Calculated properties

Ca3CrTa3N8 (#166) by r2SCAN with spin–orbit coupling => orbital moments (spins along a, Ta) -0.004 μB
D03 FeCo3 by r2SCAN with spin–orbit coupling => orbital moments (spins along a, Fe) 0.044 μB
VFe3Si2 (P-3m1) by r2SCAN with spin–orbit coupling => orbital moments (spins along a, V) -0.001 μB
Cs2NaGdF6 (Fm-3m) by r2SCAN with spin–orbit coupling => orbital moments (spins along a, Gd) 0.012 μB
Fr2VCl6 (#139) by r2SCAN with spin–orbit coupling => orbital moments (spins along c, V) -0.015 μB, orbital moments (spins along a, V) -0.016 μB
CrNiPt6 (P4/mmm) by r2SCAN with spin–orbit coupling => orbital moments (spins along c, Cr) 0.088 μB, orbital moments (spins along a, Cr) 0.094 μB
Cs2CeFe2O6 (#166) by r2SCAN with spin–orbit coupling => orbital moments (spins along [0.50 1 −0.02], Ce) -0.021 μB
CrFe4 (#69) by r2SCAN with spin–orbit coupling => orbital moments (spins along a, Cr) -0.011 μB
V3Mn2Ni (#123) by r2SCAN with spin–orbit coupling => orbital moments (spins along a, Ni) 0.019 μB
Mn4GeSe8 (#166) by r2SCAN with spin–orbit coupling => orbital moments (spins along c, Ge) -0.002 μB
TiVPtZn (#216) by r2SCAN with spin–orbit coupling => orbital moments (spins along a, Ti) 0.018 μB, orbital moments (spins along a, V) 0.021 μB
Ti2Co2Sn (#65) by r2SCAN with spin–orbit coupling => orbital moments (spins along c, Ti) -0.003 μB, orbital moments (spins along a, Ti) 0.000 μB, orbital moments (spins along a, Co) 0.038 μB